Computed values

Crystal; Symmetry; Method; Result
CaHfN₂; P4/nmm; PET-MAD-S 1.6 (machine-learned potential); "unit cell volume 126.2 Å³; number of atoms in the cell 8"
Pb₂SnHg₂S₅; R3m; r²SCAN; unit-cell volume (hexagonal axes, 30 atoms) 715.2 Å³
La₂W₂O₉; P1̄; r²SCANh; "unit-cell volume 348.9 Å³; number of atoms in the cell 26; volume per atom 13.42 Å³"
PbMg3TeSSe2; Cm; PET-OMat-S (machine-learned potential); "unit cell volume (16 atoms) 476.5 Å³; volume per atom 29.78 Å³"
ThSc2Co; Cmcm; r²SCAN+rVV10; "unit cell volume 354.7 Å³; number of atoms in the cell 16; volume per atom 22.17 Å³"
Pb₅SnSe₆; P3̄m1; SevenNet-0 (machine-learned potential); "unit cell volume (Z = 1) 356.6 Å³; volume per atom 29.71 Å³"
NaGdCl₄; P1̄; r²SCAN+rVV10; unit cell volume (12 atoms) 297.7 Å³
Zr5TiSn2; I4/mmm; LAK; "cell volume 363.1 Å³; number of formula units Z 2"